DFT results

compound & space group & method & result \\
\hline
monoclinic HfMoGe4 & C2/m & LDA & volume of the unit cell 189.0 Å³; number of atoms in the cell 12 \\
Pb3Sn2Se2Te3 & C2/m & PBEsol & volume of the unit cell 608.3 Å³; number of formula units Z 2 \\
tetragonal nickel selenide & P42/mmc & PBEsol & volume of the unit cell 72.51 Å³; number of atoms in the cell 4 \\
tetragonal Fe5Co4 & I4/mmm & r²SCAN & volume of the unit cell (Z = 2) 205.4 Å³; volume per atom 11.41 Å³ \\
orthorhombic WMo15 & Cmmm & r²SCAN & volume of the unit cell 501.1 Å³; number of formula units Z 2 \\
tetragonal Cs3Nb2OCl10 & I4/mmm & r2SCAN+rVV10 & volume of the unit cell (32 atoms) 970.9 Å³; volume per atom 30.34 Å³ \\
PtIrCu2 & Fm-3m & MACE-MPA-0 (machine-learned potential) & volume of the unit cell 215.0 Å³; number of atoms in the cell 16 \\
triclinic TlCdInI3Br3 & P1 & r2SCAN+rVV10 & volume of the unit cell 331.5 Å³; number of formula units Z 1 \\
triclinic InFeF6 & P-1 & r2SCAN+rVV10 & volume of the unit cell (8 atoms) 103.1 Å³ \\
tetragonal indium bismuthide & P42/mnm & PET-OMat-S (machine-learned potential) & volume of the unit cell 341.3 Å³; number of atoms in the cell 8 \\
tetragonal Sr2RuAgN & P4/mmm & r²SCAN & volume of the unit cell 111.6 Å³; number of atoms in the cell 5 \\
orthorhombic In5GaP4Sb2 & Pmm2 & PBEsol & volume of the unit cell 327.0 Å³; number of atoms in the cell 12; volume per atom 27.25 Å³ \\
Sc4SbS4 & I4/m & HISS+SOC & volume of the unit cell (Z = 2) 379.6 Å³ \\
triclinic GaReI6 & P-1 & r2SCAN+rVV10 & volume of the unit cell (Z = 6) 2040 Å³ \\
orthorhombic LiCr2O4 & Pmn21 & r2SCAN+U & volume of the unit cell (Z = 2) 133.1 Å³ \\
NbWMo & C2/m & SevenNet-0 (machine-learned potential) & volume of the unit cell 200.7 Å³; number of atoms in the cell 12 \\